First-principles data

Task: estimate the DFT (r2SCAN) result for orthorhombic Ti2Cr2CN3 in #35 (under uniaxial strain of +1.5% in the [001] direction, other dimensions fixed).
Answer: mean density of states in a window of roughly ±0.4 eV centred on EF 0.307 states/eV per atom, maximum atom-resolved spin moment 2.598 μ_B, E_strain 3.325 meV atom⁻¹ and longitudinal stress in uniaxial tension (+) or compression (−) 7.726 GPa

Task: estimate the DFT (PBEsol) result for monoclinic Zr3Ti2Al3 in #5.
Answer: mean density of states in a window of roughly ±0.4 eV centred on EF 1.018 states/eV per atom and alloy formation enthalpy from the Fmmm parent compounds Ti5Al3 and Zr5Al3 1.225 meV atom⁻¹

Q: What does optB86b-vdW give for Cd substituting for Pd (15-fold site) in CaPd12 in P6/mmm (2.78% Cd)?
A: The mean density of states in a window of roughly ±0.4 eV centred on EF is 1.371 states/eV per atom.

Task: estimate the MS1 result for tetragonal Cu3SbTe4 in #121.
Answer: mean density of states in a window of roughly ±0.4 eV centred on EF 0.364 states/eV per atom

Task: estimate the DFT (PBEsol) result for a neutral palladium monovacancy (site 2 of 2) in tetragonal ZrPd3 in #139 (32-site supercell).
Answer: mean density of states in a window of roughly ±0.4 eV centred on EF 0.486 states/eV per atom

Q: What does DFT (PBEsol) give for orthorhombic Pt2Ni3AgAl6 in #38?
A: The mean density of states in a window of roughly ±0.4 eV centred on EF is 0.335 states/eV per atom.

Task: estimate the DFT (r2SCAN) result for Ta3NbGa4 in Cm.
Answer: mean density of states in a window of roughly ±0.4 eV centred on EF 0.256 states/eV per atom, Γ-point frequency of the computational cell's topmost phonon branch 304.7 cm⁻¹ and alloy formation enthalpy from the Cmcm parent compounds NbGa and TaGa -1.462 meV atom⁻¹

Task: estimate the MS0 result for cubic TlPdF3 in #221.
Answer: mean density of states in a window of roughly ±0.4 eV centred on EF 0.283 states/eV per atom

Q: What does HSE12s give for HfMo3Se2Te6 in P3m1?
A: The mean density of states in a window of roughly ±0.4 eV centred on EF is 0.165 states/eV per atom.

Task: estimate the MS-PBEl result for skutterudite LaRu4As12.
Answer: mean density of states in a window of roughly ±0.4 eV centred on EF 0.388 states/eV per atom

Task: estimate the LDA+U result for substitutional gold on the osmium site in tetragonal GdOs2Si2 in #139 (1 of 10 replaced).
Answer: mean density of states in a window of roughly ±0.4 eV centred on EF 0.475 states/eV per atom, spin polarization around the Fermi energy -3.43 %, total magnetization of the cell 35.55 μ_B and maximum atom-resolved spin moment 6.913 μ_B

Task: estimate the rev-vdW-DF2 result for a neutral iridium monovacancy in tetragonal Ba2IrPtGe in #129 (30-site supercell).
Answer: mean density of states in a window of roughly ±0.4 eV centred on EF 0.442 states/eV per atom

Task: estimate the DFT (LDA) result for tetragonal Ba2MnZn2As2O2 in #139.
Answer: mean density of states in a window of roughly ±0.4 eV centred on EF 0.301 states/eV per atom, spin polarization around the Fermi energy -65.60 % and maximum atom-resolved spin moment 3.968 μ_B

Task: estimate the hybrid DFT (HSE06) result for cubic Mn4FeRu3Ni4Ga4 in #215 (uniaxial strain ∥ [111]: +1.5%).
Answer: mean density of states in a window of roughly ±0.4 eV centred on EF 0.331 states/eV per atom, spin polarization around the Fermi energy 10.85 % and maximum atom-resolved spin moment 3.972 μ_B

Task: estimate the DFT (r2SCAN) result for KCr4O8 in I4/m.
Answer: mean density of states in a window of roughly ±0.4 eV centred on EF 0.289 states/eV per atom, spin polarization around the Fermi energy 100 % and maximum atom-resolved spin moment 2.071 μ_B

Q: What does hybrid DFT (HSE06) give for Sn substituting for Nb in Nb4N5 in I4/m (1 in 16)?
A: The mean density of states in a window of roughly ±0.4 eV centred on EF is 0.140 states/eV per atom.

Task: estimate the DFT (LDA) result for a neutral Sn vacancy (next to 1 Ge and 3 Sn) in Sn2GeSi in P63mc (32-atom cell).
Answer: mean density of states in a window of roughly ±0.4 eV centred on EF 0.284 states/eV per atom

Task: estimate the DFT (r2SCAN) result for substitutional iron on the iridium site in D019 MoIr3 (1 of 18 replaced).
Answer: mean density of states in a window of roughly ±0.4 eV centred on EF 0.581 states/eV per atom, spin polarization around the Fermi energy 1.10 %, total magnetization of the cell 1.532 μ_B and maximum atom-resolved spin moment 2.612 μ_B

Q: What does DFT (PBEsol) give for AgCu2Al in P4mm?
A: The mean density of states in a window of roughly ±0.4 eV centred on EF is 0.270 states/eV per atom.

Q: What does hybrid DFT (HSE06) give for monoclinic Sn2Se3 in #12?
A: The mean density of states in a window of roughly ±0.4 eV centred on EF is 0.337 states/eV per atom.

Q: What does DFT (PBEsol) give for a neutral aluminum monovacancy (14-fold site) in tetragonal MnCo3Al4 in #123 (32-site supercell)?
A: The mean density of states in a window of roughly ±0.4 eV centred on EF is 0.519 states/eV per atom, the spin polarization around the Fermi energy is -17.37 %, the total magnetization of the cell is 8.811 μ_B and the maximum atom-resolved spin moment is 2.288 μ_B.

Q: What does OFR2 give for Ga3Al5N7Sb in P3m1?
A: The mean density of states in a window of roughly ±0.4 eV centred on EF is 0.079 states/eV per atom.

Q: What does WC give for NbPtSi in Pnma?
A: The mean density of states in a window of roughly ±0.4 eV centred on EF is 0.576 states/eV per atom.

Q: What does TM give for monoclinic In2Ga3Ge in #6?
A: The mean density of states in a window of roughly ±0.4 eV centred on EF is 0.407 states/eV per atom.

Q: What does DFT (r2SCAN) give for a neutral Ta vacancy (site 3 of 7) in Ta7WC4 in Pm (24-atom cell)?
A: The mean density of states in a window of roughly ±0.4 eV centred on EF is 0.352 states/eV per atom.

Q: What does WC give for hexagonal Zr2PdAl3 in #194?
A: The mean density of states in a window of roughly ±0.4 eV centred on EF is 0.864 states/eV per atom.

Task: estimate the hybrid DFT (HSE06) result for orthorhombic CoCrFeO4 in #74 (remark: not the ground state).
Answer: mean density of states in a window of roughly ±0.4 eV centred on EF 0.000 states/eV per atom and maximum atom-resolved spin moment 4.032 μ_B

Task: estimate the hybrid DFT (HSE06) result for a neutral Y vacancy (8-fold site) in Y3PtZn2 in P-3m1 (36-atom cell).
Answer: mean density of states in a window of roughly ±0.4 eV centred on EF 0.506 states/eV per atom

Q: What does DFT (r2SCAN) give for hexagonal Y5NiPb3 in #193?
A: The mean density of states in a window of roughly ±0.4 eV centred on EF is 0.653 states/eV per atom.

Q: What does DFT (r2SCAN) give for Ti3Nb2AlRu6 in C2/m?
A: The mean density of states in a window of roughly ±0.4 eV centred on EF is 0.417 states/eV per atom, the Γ-point frequency of the computational cell's topmost phonon branch is 328.4 cm⁻¹ and the alloy formation enthalpy from the P4/mmm parent compounds TiNbRu2 and TiAlRu2 is -70.69 meV atom⁻¹.

Task: estimate the HSE12 result for Al substituting for Ge (5-fold site) in LaCuNiGe2 in Cmme (1 in 12).
Answer: mean density of states in a window of roughly ±0.4 eV centred on EF 0.292 states/eV per atom

Task: estimate the DFT (r2SCAN) result for substitutional sodium on the calcium site in cubic Ca3InO in #221 (4.17% Na doping).
Answer: mean density of states in a window of roughly ±0.4 eV centred on EF 0.508 states/eV per atom